DFT results

Ag<sub>8</sub>InGa<sub>2</sub> intermetallic (C2/m, No. 12) | r2SCAN | unscreened intraband plasma energy: 7.04 eV | minimum principal-axis bare plasma energy ħω_p,min: 6.75 eV | lowest-energy plasmon: 8.90 eV | plasmonic quality factor −ε<sub>1</sub>/ε<sub>2</sub> at 633 nm: 1.3 | α<sub>s</sub> (opaque sample): 20 % | visible transmittance T<sub>vis</sub> at a film thickness of 10 nm: 28 %